Calculated properties

Calculations on LaY5As3P3 [Cm, #8] with GGA-PBEsol yield a volume of 23.6 Å³/atom.
Calculations on CaMoB4 [P6/mmm, #191] with r²SCAN yield a field gradient Vzz (Ca) of -2.59 ×10²¹ V/m², a field gradient's asymmetry (Ca) of 0.00, a quadrupole coupling size (Ca) of 2.56 MHz, a highest NQR line (Ca) of 0.548 MHz, a field gradient Vzz (Mo) of -1.73 ×10²¹ V/m² and a field gradient's asymmetry (Mo) of 0.00.
With r2SCAN+rVV10, we obtain for FrTaSiS5 [P-1, #2] an electrons per atom (filled shells, Ta 5d) of 3.5, an electrons per atom (filled shells, Si 3p) of 2.2, an electrons per atom (filled shells, S 3p) of 4.6 and a band centre from the valence band top (filled shells, S 3p) of -2.13 eV.
Calculations on Ti2RuRh [P4/mmm, #123] with r²SCAN yield a formation energy of -0.81 eV/atom.
With r²SCAN, we obtain for Al3SiS6 [P-6, #174] a volume of 24.3 Å³/atom.
Calculations on a two-dimensional crystal of WSTe [Imm2, #44] (1 layer) with PET-OMAD-S+D3(BJ) (machine-learned potential) yield a cleavage energy of 0.97 J/m2.
With HSE, we obtain for ScPtCd [I4mm, #107] a density of states within about 0.2 eV of the Fermi level of 0.212 states/eV per atom and a mean Fermi velocity of 7.833 10⁵ m/s.
Calculations on TiTaWRu [P4mm] with r²SCAN yield a nearest neighbours (Ti–Ru) of 2.72 Å, a nearest neighbours (Ta–Ru) of 2.73 Å and a nearest neighbours (Ti–W) of 2.73 Å.
With r²SCAN, we obtain for Mg2InBi2 [P-3m1, #164] a theoretical band gap of 0.00 eV.
Calculations on Ti2Mo2C3 [C2/m] with r²SCAN yield a states at the Fermi level per eV per atom of its element (Ti 3d) of 0.71, a states at the Fermi level per eV per atom of its element (Mo 4d) of 0.66 and a states at the Fermi level per eV per atom of its element (C 2p) of 0.11.
Calculations on the (010) facet of Hf3Os [Immm, #71] with r²SCAN yield a work function of 4.33 eV.
Calculations on HfTi4Al [Cmmm, #65] with r²SCAN yield a plasma frequency of 2.61 eV, a rms Fermi velocity of 1.98 ×10⁵ m/s, a resistivity times mean free path of 15.5 ×10⁻¹⁶ Ω m², a lowest plasma frequency of 2.44 eV, a highest plasma frequency of 2.82 eV and a resistivity times mean free path along best axis of 14.8 ×10⁻¹⁶ Ω m².
Calculations on Ca2Al2SiO7 [P21] with HSE yield a theoretical band gap of 6.12 eV. Experiment gives Ca2Al2SiO7 (tetragonal, P-421m) an optical gap of 5.74 eV (powder, host absorption edge, undoped, diffuse reflectance).
With r2SCAN+U+rVV10, we obtain for InTiI4 [C2/m, #12] a volume of 38.0 Å³/atom.
Calculations on Ba3RhZn2 [Pnma] with r²SCAN yield a field gradient Vzz (Rh) of 4.47 ×10²¹ V/m² and a field gradient's asymmetry (Rh) of 0.24.
With r2SCAN+rVV10, we obtain for SiO2(100) (P41212)/SrAs(10-10) a shortest distance across of 2.29 Å and an interface dipole of 2.75 eV.
Calculations on FeNi2 [I41/amd] with r²SCAN yield a permittivity at 633 nm (ε1) of -6.1 and a permittivity at 633 nm (ε2) of 31.
Calculations on LiVTe2 [P63/mmc] (-1% biaxial strain in the (0001) plane) with GGA-PBEsol yield a lowest optical phonon at the zone centre (negative if imaginary) of 34.78 cm⁻¹.
Calculations on InGa2Al4P7 [Imm2, #44] with GW (G0W0@HSE06) yield a theoretical smallest direct gap of 2.229 eV.
Calculations on V2Zn5In [C222, #21] with PET-OMat-S (machine-learned potential) yield a lowest optical phonon at the zone centre (negative if imaginary) of 57.74 cm⁻¹.
With r2SCAN with HSE06 band edges, we obtain for the Al_Ge defect in GeSi3 [P-4m2, #115] a transition level above valence band (0/-1) of 0.03 eV and a transition level below conduction band (0/-1) of 0.90 eV.
Calculations on Bi3S4 [C2/m] with r2SCAN+rVV10 (remark: metallic, and in good metals electrons carry most of the heat) yield a bulk over shear modulus of 5.59, a longitudinal sound speed of 2.96 km/s, a transverse sound speed of 1.12 km/s, a mean sound speed of 1.28 km/s, a Debye temperature of 126 K and a minimum lattice thermal conductivity of 0.32 W/(m K).
Calculations on Ca3SSe2 [Immm, #71] with HSE yield a theoretical smallest direct gap of 3.748 eV.
Calculations on Rb2ZrCl2Br4 [C2/m, #12] with mTASK (remark: doubtful) yield a hole mass (harmonic mean over directions) of 2.485 m_e.
Calculations on electron transport in MgZnSe2 [Cm, #8] with HSE06 with spin–orbit coupling yield a Seebeck coefficient at 900 K (doping 1e+18 per cm³) of -415 μV/K, a Seebeck coefficient at 900 K (doping 1e+19 per cm³) of -225 μV/K and a Seebeck coefficient at 900 K (doping 1e+20 per cm³) of -79 μV/K.
Calculations on Ti6MnSn2 [P-62m, #189] (double counting: fixed, bands: r2scan, kelvin: 600) with r2SCAN+DMFT at 600 K with a fixed double counting yield a magnetic ions' share of the states at the poorer edge of the gap by DMFT, taken as 0 if there is no gap or a wide band sets it of 0.00 %.
Calculations on C11H15NO5 [P-1] with r2SCAN+rVV10 shifted to the HSE06 gap yield a refractive index at 589 nm (at 18° from b) of 1.54, a refractive index at 589 nm (at 30° from a) of 1.67 and a refractive index at 589 nm (at 29° from c) of 1.82.
Calculations on MnGaGe [P4/nmm, #129] (-2.4% uniaxial strain along [100], other dimensions held) with BEEF-vdW yield a density of states within about 0.2 eV of the Fermi level of 0.512 states/eV per atom, a spin polarisation near the Fermi level of 13.17 % and a largest spin moment on one atom of 2.236 μB. Experimentally, unstrained MnGaGe (Cu2Sb type, P4/nmm) has an ordered moment of 1.66 μB (for Mn, M(I) site).
With HSE, we obtain for Se on Si's site next to interstitial Si in diamond cubic Si [Fd-3m] (remark: Se_Si–Si_i(0) has rearranged away from the named sites; shallow levels aren't counted) an only stable charge of 0 e.
With r²SCAN, we obtain for HfRhPd2 [P4/mmm, #123] a states at the Fermi level of 0.73 per eV per atom.
With r²SCAN, we obtain for Sr4PtTi3O12 [P4/m] a rms displacement at 298 K (O, c) of 0.093 Å and a rms displacement at 298 K (O, perpendicular to c) of 0.089 Å.
With HSE, we obtain for KInGa2Br8 [P-3, #147] a theoretical least direct gap of 3.60 eV and a theoretical band gap with spin-orbit coupling of 3.57 eV.